When Mn4KSe8 (R-3m, no. 166) is calculated with DFT-r2SCAN, the crystallographic density Dx is 4.82 g/cm³, the energy above the convex hull of competing phases is 112 meV atom⁻¹, the cohesive energy is 3.31 eV/atom and the total density of states (TDOS) at EF is 0.35 per eV per atom.
We ran DFT-r2SCAN on Ga3MoTi5 (P6_3/mcm, no. 193) and found that its Fermi-level DOS projected onto Ti 3d orbitals (per eV per Ti atom) is 0.88, its Fermi-level DOS projected onto Mo 4d orbitals (per eV per Mo atom) is 0.51, its Fermi-level DOS projected onto Ga 4s orbitals (per eV per Ga atom) is 0.015 and its Fermi-level DOS projected onto Ga 4p orbitals (per eV per Ga atom) is 0.13.
When Ta2CTe2 (P-3m1, no. 164) is calculated with r²SCAN+rVV10, the resistivity–mean free path product along the worst axis is 194 ×10⁻¹⁶ Ω m².
When molysite (FeCl3) is calculated with r²SCAN+U+rVV10, the ratio of bulk to shear moduli (K/G) is 1.69, the longitudinal wave speed cL is 3.52 km s⁻¹, the sound velocity vT (shear mode) is 2.03 km s⁻¹, the average speed of sound is 2.25 km s⁻¹, the characteristic Debye temperature Θ is 235 K and the minimal lattice thermal conductivity (k_min) is 0.52 W/(m·K). When it is measured, the Debye temperature is 360 K (calorimetric, specific heat).
We ran DFT-r2SCAN on In20Nb7Zr (Amm2, no. 38) and found that its crystallographic density Dx is 8.23 g/cm³, its energy above the convex hull of competing phases is -1 meV atom⁻¹, its cohesive energy is 3.69 eV/atom and its total density of states (TDOS) at EF is 0.48 per eV per atom.
We ran r²SCAN+rVV10 on Li2LaNpTe4 (P2/m) and found that its volume per atom is 31 A^3/atom.
We ran DFT-r2SCAN on SnAg2F8 (C2/m, no. 12) and found that its ΘCW is -7.2 K.
When NiMgP2O7 (P-1, no. 2) is calculated with r²SCAN+U, the elastic constant C44 is 54.3 GPa, the elastic constant C55 is 73.1 GPa, the elastic constant C66 is 80.7 GPa, the elastic constant C14 is 0.2 GPa, the elastic constant C15 is 30.3 GPa and the elastic constant C16 is -9.8 GPa.